First-principles data

Cu (111)/Hf-ended SrHfO3 (101) interface / r²SCAN+rVV10 (remark: this method failed a lab check: a work of adhesion's change between two substrates) / work of separation 1.23 J/m² / work of adhesion (at most twice the metal's surface energy) 1.23 J/m² / contact angle 110 degrees
orthorhombic SrAs2 in Pnma, No. 62 / r²SCAN+rVV10 / states at the Fermi level 0.11 per eV per atom
triclinic MgGe2O5 in P-1, No. 2, O_i defect / r²SCAN with HSE06 band edges / transition level above valence band (-1/-2) 3.31 eV / transition level below conduction band (-1/-2) 1.36 eV
orthorhombic MoSc in Imma, No. 74 / DFT-r2SCAN / states at the Fermi level per eV per atom of its element (Sc 3d) 0.77 / states at the Fermi level per eV per atom of its element (Mo 4d) 0.87
P42/mnm RuO2(110) on Fm-3m TaN(100) / r²SCAN+rVV10 / work of separation 3.43 J/m² / shortest distance across 2.03 Å / contact potential 2.33 eV
tetragonal Zn4CdO5 in I4/mmm, No. 139, under biaxial strain of +2% in the (001) plane / DFT-PBEsol / energy relative to the unstrained cell 4.850 meV/atom / mean in-plane stress, positive in tension 3.656 GPa
Co3Pt2 in P-3m1, +0.75% biaxial strain in the (0001) plane / DFT-PBEsol (remark: doubtful) / magnetic moment 1.09 μB/atom
monoclinic In2K4Si8O21 in P21/c, No. 14 / DFT-r2SCAN / nearest neighbours (Si–O) 1.58 Å / nearest neighbours (In–O) 2.06 Å / nearest neighbours (K–O) 2.68 Å
OsGa2 in Fddd / DFT-r2SCAN / strongest infrared line 138 cm-1 / strongest infrared line's intensity 497 km/mol / total infrared intensity 1528 km/mol / highest polar longitudinal frequency 284 cm-1
tetragonal Ag3CuPd12 in P4/mmm, No. 123 / DFT-r2SCAN / magnetisation 0.090 T / spin polarisation at Fermi level -16 %
rhombohedral Sn3HfS7Se in R3m, No. 160, -2.4% equibiaxial strain in (0001), other strain components zero / DFT-HSE06 / computed smallest direct gap 1.497 eV / hole mass (harmonic mean over directions) 0.771 m_e / energy relative to the unstrained cell 10.33 meV/atom / mean in-plane stress, positive in tension -2.916 GPa
Sb (0001)/hexagonal GaN (11-20) / r²SCAN+rVV10 (remark: this method failed a lab check: work of separation) / work of separation 0.60 J/m²
tetragonal InY8Se4(101) slab in I4/m, No. 87, t_film = 11.3 Å / PET-OMat-S (machine-learned potential) / surface energy 0.86 J/m2
monoclinic Sc5RbTe8 in C2/m, No. 12, 600 K / r²SCAN+rVV10 / lattice thermal conductivity within one 100 nm grain (a) 0.43 W/(m K) / lattice thermal conductivity within one 100 nm grain (b) 0.79 W/(m K) / lattice thermal conductivity within one 100 nm grain (c) 0.37 W/(m K)
orthorhombic Zn5Rh2 in Pbam, No. 55 / DFT-r2SCAN / colour CIELAB (L*) 76 / colour CIELAB (a*) 1 / colour CIELAB (b*) 13 / colour CIELAB (C*) 13
rhombohedral Cu2Pd7Ca3 in R-3m, No. 166 / DFT-r2SCAN / volume 17.8 Å³/atom